tetragonal Cu2PdFe (P4mm) was studied in HSE06 (remark: doubtful: the run may have ended in a false, metastable or unconverged electronic or spin state), where its lowest optical phonon frequency at Γ (imaginary shown as negative) equals -27.13 cm^-1. Within PBEsol, tetragonal ZnMg4O5 (I4/m) is found to have a lowest optical phonon frequency at Γ (imaginary shown as negative) of 195.5 cm^-1, an average electronic part of the relative permittivity of 3.540, an average lattice thermal conductivity at 300 K of 17.48 W/mK, a basal-plane (⊥ c) lattice thermal conductivity at T = 300 K of 17.22 W/mK, a c-axis phonon thermal conductivity κph at T = 300 K of 17.98 W/mK and an average lattice thermal conductivity of the isotopically pure crystal at 300 K of 18.03 W/mK. rhombohedral AlIn3P2As2 (R3m) was studied in PBEsol, where its lowest optical phonon frequency at Γ (imaginary shown as negative) equals 39.73 cm^-1. Within PBEsol, monoclinic SnCdAg2STe3 (Cm) is found to have a lowest optical phonon frequency at Γ (imaginary shown as negative) of 28.57 cm^-1. Within PBEsol, orthorhombic Ru3NbTa (Cmcm) is found to have a lowest optical phonon frequency at Γ (imaginary shown as negative) of 38.85 cm^-1. Na2PbSnCl6 (R3) (-2% uniaxial strain along [0001]) was studied in r2SCAN, where its lowest optical phonon frequency at Γ (imaginary shown as negative) equals 53.43 cm^-1, its average electronic part of the relative permittivity equals 3.380, its long-wavelength index of refraction (isotropic average) equals 1.838 and its birefringence (ne − no) equals -0.016. Within HSE06, hexagonal NiNb2 (P63/mmc) is found to have a lowest optical phonon frequency at Γ (imaginary shown as negative) of 84.22 cm^-1. tetragonal CuIrZn4 (I4/mmm) was studied in BEEF-vdW, where its lowest optical phonon frequency at Γ (imaginary shown as negative) equals 63.33 cm^-1. orthorhombic In2Al2PAsSb2 (Fmm2) (-2% uniaxial deformation along [100]) was studied in PBEsol, where its lowest optical phonon frequency at Γ (imaginary shown as negative) equals 55.77 cm^-1. Zn3TeS2 (I212121) was studied in PET-OMat-S (machine-learned potential), where its lowest optical phonon frequency at Γ (imaginary shown as negative) equals 49.77 cm^-1. Within LDA, tetragonal NiIr2W (P4/mmm) is found to have a lowest optical phonon frequency at Γ (imaginary shown as negative) of -29.26 cm^-1. Within PBEsol, CaOsO4 (I41/a) is found to have a lowest optical phonon frequency at Γ (imaginary shown as negative) of -95.36 cm^-1. monoclinic InSc6AlN8 (C2/m) was studied in PET-OMat-S+D3(BJ) (machine-learned potential), where its lowest optical phonon frequency at Γ (imaginary shown as negative) equals -64.25 cm^-1. Within r2SCAN, tetragonal zinc orthostannate (I-42m) is found to have a lowest optical phonon frequency at Γ (imaginary shown as negative) of 126.4 cm^-1. Within PBEsol, tetragonal Hg2GeSiAs4 (I-4) is found to have a lowest optical phonon frequency at Γ (imaginary shown as negative) of 24.20 cm^-1. Li2LaGaO4 (I-42m) was studied in PBEsol, where its lowest optical phonon frequency at Γ (imaginary shown as negative) equals 161.7 cm^-1, its average electronic part of the relative permittivity equals 4.111, its long-wavelength index of refraction (isotropic average) equals 2.027 and its birefringence (ne − no) equals 0.017. Within SG4, PtPbBiO6 (P312) is found to have a lowest optical phonon frequency at Γ (imaginary shown as negative) of 66.32 cm^-1. cubic AuNiTe (F-43m) was studied in HSE06, where its lowest optical phonon frequency at Γ (imaginary shown as negative) equals 93.85 cm^-1. Within BEEF-vdW, rhombohedral VNaCl6 (R-3) is found to have a lowest optical phonon frequency at Γ (imaginary shown as negative) of 50.65 cm^-1. orthorhombic Ga2Co (Fddd) was studied in MACE-MPA-0 (machine-learned potential), where its lowest optical phonon frequency at Γ (imaginary shown as negative) equals 67.20 cm^-1. Within PET-MAD-S 1.6 (machine-learned potential), tetragonal dihafnium silicide (I4/mcm) (under uniaxial strain of +2% in the [110] direction, other dimensions fixed) is found to have a lowest optical phonon frequency at Γ (imaginary shown as negative) of 103.2 cm^-1. cubic SnInY6C2 (Fm-3m) was studied in MACE-MPA-0 (machine-learned potential), where its lowest optical phonon frequency at Γ (imaginary shown as negative) equals 39.09 cm^-1. CuGeP2 (I-42d) (-1% biaxial strain in the (001) plane) was studied in r2SCAN, where its lowest optical phonon frequency at Γ (imaginary shown as negative) equals 107.1 cm^-1. Within SevenNet-l3i5 (machine-learned potential), monoclinic Cu8NiCo (P2/m) is found to have a lowest optical phonon frequency at Γ (imaginary shown as negative) of 63.58 cm^-1.